When Ni3Sn (space group P63/mmc) is calculated with r2SCAN+rVV10, the cell volume V is 99.14 Å³ and the number of atoms in the cell is 8.
When Ru2Co3PtAl6 (space group P4/mmm) is calculated with r2SCAN, the cell volume V (Z = 1) is 150.5 Å³.
We ran PBEsol on orthorhombic Ni₂Pd₃Pt₄ (space group Immm) and found that its cell volume V (Z = 2) is 251.3 Å³ and its volume per atom is 13.96 Å³.
We ran r2SCAN on monoclinic CaKO₄P (space group P2₁/c) and found that its cell volume V (56 atoms) is 938.9 Å³.
When tetragonal Ca₄CuO₅ (space group I4/m) is calculated with MACE-MPA-0 (machine-learned potential), the cell volume V is 265.8 Å³ and the number of atoms in the cell is 20.
We ran r2SCAN on orthorhombic B₂MgNi₅ (space group Immm) and found that its cell volume V (16 atoms) is 165.8 Å³.
When rhombohedral BaBi₂Sb₂Sn₂ (space group R3̄m) is calculated with r2SCAN+rVV10, the cell volume V (hexagonal axes, Z = 3) is 722.6 Å³.
We ran MACE-MPA-0 (machine-learned potential) on trigonal Ge₃Si₂Sn (space group P3m1) and found that its cell volume V is 144.2 Å³ and its number of formula units Z is 1.
When monoclinic GeSeSn₂Te₂ (space group P2₁/m) is calculated with SevenNet-0 (machine-learned potential), the cell volume V is 361.8 Å³ and the number of atoms in the cell is 12.
When trigonal MoS₄Se₂V₂ (space group P3̄m1) is calculated with vdW-DF2 (remark: doubtful), the cell volume V is 189.5 Å³, the number of atoms in the cell is 9 and the volume per atom is 21.05 Å³.
We ran HSE06 on monoclinic Ba₂Br₂CN₂ (space group C2/m) and found that its cell volume V (Z = 2) is 377.5 Å³.
When alpha-MoTe₂ is calculated with r2SCAN+rVV10, the cell volume V (6 atoms) is 154.7 Å³.
When trigonal CaGe₂MgRh₂ (space group P3̄m1) is calculated with PBEsol, the cell volume V (Z = 1) is 106.8 Å³ and the volume per atom is 17.80 Å³.
We ran HSE06 on SrAuP (space group P213) and found that its cell volume V (Z = 4) is 291.9 Å³ and its volume per atom is 24.33 Å³.
When HfZr5N6 (space group C2/m) is calculated with PBEsol, the cell volume V (24 atoms) is 281.5 Å³.
We ran r2SCAN on Na5Pd3Pb4 (space group P-62m) and found that its cell volume V is 296.9 Å³ and its number of atoms in the cell is 12.
We ran HSE06 on orthorhombic Cd₂MnN₄P (space group Fmm2) and found that its cell volume V is 397.8 Å³ and its number of formula units Z is 4.
We ran PBEsol on orthorhombic Al₃As₄In (space group Pmm2) and found that its cell volume V is 192.2 Å³ and its number of atoms in the cell is 8.
We ran r2SCAN+U on rhombohedral LaMn₂O₁₂Sr₃Ti₂ (space group R3̄m) and found that its cell volume V (hexagonal axes) is 703.8 Å³ and its number of atoms in the cell is 60.
When trigonal Ge₂Na (space group P3̄m1) is calculated with PBEsol, the cell volume V (Z = 1) is 70.43 Å³ and the volume per atom is 23.48 Å³.
When tetragonal AlO₄W (space group P4̄2₁m) is calculated with r2SCAN, the cell volume V is 121.4 Å³ and the number of formula units Z is 2.
When tetragonal GaNiRuTi (space group P4mm) is calculated with PBEsol, the cell volume V is 52.60 Å³, the number of formula units Z is 1 and the volume per atom is 13.15 Å³.
We ran MS2 on cubic GeO₃Sn (space group Pm3̄m) and found that its cell volume V is 64.21 Å³ and its number of atoms in the cell is 5.
We ran BEEF-vdW on tetragonal LaPPd₅ (space group P4/mmm) and found that its cell volume V is 125.4 Å³ and its number of atoms in the cell is 7.
When A15 Nb3Ga (space group Pm-3n) is calculated with rSCAN, the cell volume V (8 atoms) is 136.8 Å³.
When AlGe (space group P-1) is calculated with LDA, the cell volume V is 82.71 Å³ and the number of atoms in the cell is 4.
When tetragonal Cd₃Se₄Sn (space group I4/mmm) is calculated with r2SCAN, the cell volume V is 383.7 Å³ and the number of formula units Z is 2.
When hexagonal GeNTi₂ (space group P6₃/mmc) is calculated with SevenNet-l3i5 (machine-learned potential), the cell volume V (Z = 2) is 103.4 Å³.
We ran PBE on hexagonal AgLaMg (space group P6̄2m) and found that its cell volume V is 238.5 Å³, its number of atoms in the cell is 9 and its volume per atom is 26.50 Å³.
When V2Rh3Cu (space group Cmmm) is calculated with r2SCAN, the cell volume V (12 atoms) is 158.8 Å³.
We ran PBEsol on tetragonal CuGaSe₄Sn (space group I4̄) and found that its cell volume V is 340.6 Å³, its number of atoms in the cell is 14 and its volume per atom is 24.33 Å³.
We ran r2SCAN on monoclinic BeCd₄STe₄ (space group Cm) and found that its cell volume V is 612.3 Å³, its number of formula units Z is 2 and its volume per atom is 30.62 Å³.